Calculated properties

1. Na4ZnU3N8 [R-3m, no. 166]: r²SCAN distance to the convex hull 30 meV/atom, cohesion energy 4.74 eV/atom, density 7.26 g/cm^3, spin-orbit-corrected formation energy per atom -0.999 eV/atom
2. KLiICl [P3m1, no. 156]: r2SCAN+rVV10 distance to the convex hull 92 meV/atom, cohesion energy 3.14 eV/atom, density 2.65 g/cm^3, spin-orbit-corrected formation energy per atom -1.810 eV/atom
3. La3BiO7 [Cmcm]: r²SCAN distance to the convex hull 0.0 meV/atom, cohesion energy 6.02 eV/atom, density 6.96 g/cm^3, spin-orbit-corrected formation energy per atom -2.887 eV/atom
4. C10H10Cl6N2O2U [P-1, no. 2]: r2SCAN+rVV10 distance to the convex hull 196 meV/atom, cohesion energy 4.79 eV/atom, density 2.43 g/cm^3, spin-orbit-corrected formation energy per atom -0.611 eV/atom
5. Rb2AgCuCl4 [Fddd, no. 70]: r2SCAN+rVV10 distance to the convex hull 66 meV/atom, cohesion energy 3.19 eV/atom, density 3.62 g/cm^3
6. α-potassium heptafluorotantalate: r²SCAN distance to the convex hull 0.0 meV/atom, cohesion energy 5.05 eV/atom, density 4.18 g/cm^3, spin-orbit-corrected formation energy per atom -3.471 eV/atom
7. C4H9NaO7 [P-1, no. 2]: r2SCAN+rVV10 distance to the convex hull 103 meV/atom, cohesion energy 4.45 eV/atom, density 1.68 g/cm^3
8. Rb2BeGeO4 [Fddd, no. 70]: r²SCAN distance to the convex hull 74 meV/atom, cohesion energy 4.66 eV/atom, density 3.88 g/cm^3
9. Sr2BiGaO6 [I4/m, no. 87]: r²SCAN distance to the convex hull 22 meV/atom, cohesion energy 4.76 eV/atom, density 7.02 g/cm^3, spin-orbit-corrected formation energy per atom -2.137 eV/atom
10. alpha-magnesium arsenide: r²SCAN distance to the convex hull 0.0 meV/atom, cohesion energy 2.97 eV/atom, density 3.13 g/cm^3 [expt.: density 3.148 g/cm³ (Mn2O3 type)]
11. AgAl5Se8 [C2, no. 5]: r²SCAN distance to the convex hull 9 meV/atom, cohesion energy 3.85 eV/atom, density 4.17 g/cm^3
12. cesium dodecachlorododecaborate [Fm-3, no. 202]: r2SCAN+rVV10 distance to the convex hull 0.0 meV/atom, cohesion energy 4.69 eV/atom, density 2.18 g/cm^3
13. Ba3Al2(PO4)4 [P-1]: r²SCAN distance to the convex hull 0.0 meV/atom, cohesion energy 5.91 eV/atom, density 3.88 g/cm^3
14. magnesium titanate [I4/mcm, no. 140]: r²SCAN distance to the convex hull 271 meV/atom, cohesion energy 5.95 eV/atom, density 3.84 g/cm^3 [expt.: MgTiO3 (hexagonal, R-3): density 3.85 g/cm³ (298 K)]
15. LaCmO2Cl2 [P4mm]: r²SCAN distance to the convex hull 7 meV/atom, cohesion energy 6.05 eV/atom, density 7.17 g/cm^3, net magnetic moment 0.00 μB per formula unit, spin-orbit-corrected formation energy per atom -3.368 eV/atom
16. BiAlTeCl4 [I-4, no. 82]: r2SCAN+rVV10 distance to the convex hull 10 meV/atom, cohesion energy 3.36 eV/atom, density 3.93 g/cm^3, spin-orbit-corrected formation energy per atom -1.323 eV/atom
17. C7H7NO2 [P21, no. 4]: r2SCAN+rVV10 distance to the convex hull 169 meV/atom, cohesion energy 5.05 eV/atom, density 1.54 g/cm^3
18. Zn2FeCr3O8 [R-3m, no. 166]: r2SCAN+U distance to the convex hull 1 meV/atom, density 5.35 g/cm^3
19. Al2SbAs [P-4m2, no. 115]: r2SCAN+rVV10 distance to the convex hull 37 meV/atom, cohesion energy 3.72 eV/atom, density 4.03 g/cm^3, spin-orbit-corrected formation energy per atom -0.385 eV/atom
20. LiSO3Cl [C2/m]: r2SCAN+rVV10 distance to the convex hull 0.0 meV/atom, cohesion energy 4.02 eV/atom, density 2.12 g/cm^3
21. Rb3Bi3NpS8 [R-3m]: r2SCAN+rVV10 distance to the convex hull 0.0 meV/atom, cohesion energy 3.77 eV/atom, density 5.10 g/cm^3, spin-orbit-corrected formation energy per atom -1.049 eV/atom
22. KCuZrS3 [Cmcm, no. 63]: r²SCAN distance to the convex hull 0.0 meV/atom, cohesion energy 4.71 eV/atom, density 3.71 g/cm^3
23. Rb2Tm2ZrS6 [C2/m, no. 12]: r2SCAN+rVV10 (remark: 4f levels left out) distance to the convex hull 0.0 meV/atom, density 4.38 g/cm^3
24. magnesium ferrite [Fd-3m, no. 227]: r2SCAN+U distance to the convex hull 44 meV/atom, density 4.38 g/cm^3 [expt.: density 4.52 g/cm³ (spinel, X-ray density)]
25. Na2CuNbS4 [P-42m, no. 111]: r2SCAN+rVV10 distance to the convex hull 76 meV/atom, cohesion energy 4.21 eV/atom, density 2.15 g/cm^3
26. inverse spinel magnesium gallate [Imma, no. 74]: r²SCAN distance to the convex hull 6 meV/atom, cohesion energy 5.07 eV/atom, density 5.35 g/cm^3 [expt.: MgGa2O4 (spinel, Fd-3m): density 5.298 g/cm³ (X-ray density)]
27. Fr2NaCmBr6 [Fm-3m, no. 225]: r2SCAN+rVV10 distance to the convex hull 0.0 meV/atom, density 5.42 g/cm^3, net magnetic moment 7 μB per formula unit, spin-orbit-corrected formation energy per atom -2.026 eV/atom
28. CaGaSiH [P3m1, no. 156]: r²SCAN distance to the convex hull 16 meV/atom, cohesion energy 3.44 eV/atom, density 3.39 g/cm^3
29. TlPb2SbO6 [C2/c, no. 15]: r²SCAN distance to the convex hull 58 meV/atom, cohesion energy 3.97 eV/atom, density 9.68 g/cm^3, spin-orbit-corrected formation energy per atom -1.163 eV/atom
30. Ca3Ga2P4 [Pnnm, no. 58]: r²SCAN distance to the convex hull 0.0 meV/atom, cohesion energy 3.88 eV/atom, density 3.21 g/cm^3 [expt.: Ca3Ga2P4 (monoclinic, C2/c): density 3.174 g/cm³ (single crystal, 200 K, X-ray density)]
31. BaAl4As2O12 [I4/m, no. 87]: r²SCAN distance to the convex hull 0.0 meV/atom, cohesion energy 5.64 eV/atom, density 4.95 g/cm^3
32. LiSrPaSe4 [Imma, no. 74]: r2SCAN+rVV10 distance to the convex hull 44 meV/atom, cohesion energy 4.74 eV/atom, density 5.57 g/cm^3, spin-orbit-corrected formation energy per atom -1.720 eV/atom